* BiSn (I-4m2): r2SCAN+rVV10 EFG Vzz (Bi) 15.5 ×10²¹ V/m², quadrupole asymmetry parameter for bismuth 0.00, abs(CQ) for Bi 159 MHz, highest Bi NQR frequency 26.4 MHz
* MgPd4Si3Sr2 (P-4m2): r2SCAN EFG Vzz (Sr) 2.18 ×10²¹ V/m², quadrupole asymmetry parameter for strontium 0.73, abs(CQ) for Sr 16.1 MHz, highest Sr NQR frequency 2.56 MHz, EFG Vzz (Mg) 1.08 ×10²¹ V/m², quadrupole asymmetry parameter for magnesium 0.00
* B2MnO6Sr2 (R-3m): r2SCAN+U EFG Vzz (O) -6.00 ×10²¹ V/m², quadrupole asymmetry parameter for oxygen 0.62, abs(CQ) for O 3.72 MHz, highest O NQR frequency 1.05 MHz
* Ba2PtAg (P21/m): r2SCAN EFG Vzz (Ag) 8.55 ×10²¹ V/m², quadrupole asymmetry parameter for silver 0.51